Computed values

Sc2Ga3Al3 (Pmmm) by r2SCAN => heat of formation -0.50 eV/atom
MnSc2ZrS6 (R3) by r2SCAN => average on-site harmonic force constant for manganese 65 N/m, average on-site harmonic force constant for scandium 125 N/m, average on-site harmonic force constant for zirconium 163 N/m, average on-site harmonic force constant for sulfur 113 N/m
MgNiCo5O12 (magnesium nickel cobalt oxide) (P1) by r2SCAN+U+rVV10 => stiffness matrix element C45 -0.2 GPa, stiffness matrix element C46 4.2 GPa, stiffness matrix element C56 -0.1 GPa
MgMnSi (P4/nmm) by r2SCAN => total magnetic moment per atom 0.00 μ_B/atom
delafossite CuInO2 (R-3m), In vacancy, in the growth that favours it most by r2SCAN with HSE06 band edges (remark: further charges may be stable) => formation energy at the VBM for charge state -2 5.79 eV, formation energy at the VBM for charge state -3 7.09 eV
ordered Sr0.5Ca1.5Si (Pmc21), for T = 300 K by r2SCAN => κL along a in a single 100 nm grain 1.4 W m⁻¹ K⁻¹, κL along b in a single 100 nm grain 1.3 W m⁻¹ K⁻¹, intragrain lattice thermal conductivity along c for a grain size of 100 nm 1.3 W m⁻¹ K⁻¹
BaBiSe2F (P4/nmm), F vacancy by DD-RSH-CAM (remark: By its imaginary polar vibration the perfect crystal would distort at 0 K, and these numbers are for the undistorted form) => (+/0) level relative to the valence band maximum 0.99 eV, donor ionization energy (+/0) 0.00 eV
MoRh5 (P-62m), on the lattice of MoPd5 by PBEsol => density of electronic states g(E) within roughly 0.2 eV on either side of the Fermi level 1.200 states/eV per atom, isotropically averaged Drude plasma energy 5.036 eV, Drude ħω_p (ab-plane component) 4.429 eV, unscreened plasma frequency along c 6.071 eV, direction-averaged ρλ 7.766 10⁻¹⁶ Ω m², in-plane ρλ product 10.67 10⁻¹⁶ Ω m²
Hf4Pd7Ga6 intermetallic (Im-3m) by r2SCAN => Hf 5d projected DOS at the Fermi level (states/eV per Hf atom) 1.00, Pd 4d projected DOS at the Fermi level (states/eV per Pd atom) 0.33, Ga 4s projected DOS at the Fermi level (states/eV per Ga atom) 0.061, Ga 4p projected DOS at the Fermi level (states/eV per Ga atom) 0.22
Ga3In2Sb3As2 (R3m) by MACE-MPA-0 (machine-learned potential) (remark: without LO-TO splitting) => ω_max(Γ) 222 1/cm
K3Ti8O17 (Cm) by HSE06 => maximum absolute local magnetic moment on Ti (atomic-sphere integration) 0.59 Bohr magnetons
Sc3MgAg intermetallic (Cmcm) by r2SCAN => worst-axis ρ0λ 28.2 ×10⁻¹⁶ Ω m², current spin polarization -42 %